ZnHgSeTe (space group P3m1) | Stillinger-Weber (force field) | volume of the unit cell: 110.8 Å³ | number of formula units Z: 1 | volume per atom: 27.69 Å³
Ga3NiLa3 (space group C2/m) | r²SCAN | conventional cell volume: 691.3 Å³ | number of formula units Z: 4 | volume per atom: 24.69 Å³
GaZn2SrGe (space group I4mm) | LAK | unit cell volume (10 atoms): 209.7 Å³
MnSn2Te2F2 (space group P-4m2) | r²SCAN | cell volume: 164.8 Å³ | number of formula units Z: 1 | volume per atom: 23.54 Å³
HgAg2GeS2Te2 (space group Fmm2) | DFT-LDA | unit-cell volume (Z = 4): 833.4 Å³
AlB2-type MoB2 | PBE+rVV10L | volume of the unit cell: 26.34 Å³ | number of atoms in the cell: 3
Ni3Co4Fe (space group R3m) | MACE-MPA-0 (machine-learned potential) | volume of the conventional unit cell (hexagonal axes, Z = 3): 266.8 Å³
Li9NS3 (space group Pm-3m) | r²SCAN | unit-cell volume (Z = 1): 163.1 Å³